CoFeRhO4 (P4122)
functional: r2SCAN+U
E above hull: 0.0 meV per atom
ρ: 6.14 g/cm3

hafnium tungsten nitride (Hf3W3N) (Fd-3m, No. 227), (331) slab
functional: r²SCAN
surface energy γ: 2.72 J m-2

BaGa2Ge2O8 (P21/c), Sb on Ge's site, site 4e at 0.44 0.7 0.07
functional: HSE06
remark: further charges may be stable
(+/-) defect level above the top of the valence band: 3.72 eV
(+/-) defect level below the bottom of the conduction band: 1.60 eV

O6RhSbSr (P312, No. 149)
functional: r²SCAN
magnitude of the spin contribution to the rhodium magnetic moment in the presence of SOC: 0.90 Bohr magnetons

GeAs2Te4 (R-3m), Cl substituting for Te (6-fold site), 1 in 16
functional: r²SCAN
remark: doubtful: it includes the strain energy of another functional's geometry
substitutional energy: -0.37 eV

intermetallic FeNi4(231) surface (I4/m, No. 87)
functional: r²SCAN
surface energy γ: 2.40 J m-2

Ag2PbO2 (C2/c)
functional: r²SCAN
strongest IR peak position: 294 cm⁻¹
IIR of the strongest band: 761 km/mol
combined IR intensity of all vibrational modes: 2427 km/mol
maximum polar-mode LO frequency ωLO: 534 cm⁻¹

intermetallic Fe2PtPdNi2 (P4/mmm, No. 123)
functional: LDA
magnetic moment per atom: 1.24 Bohr magnetons per atom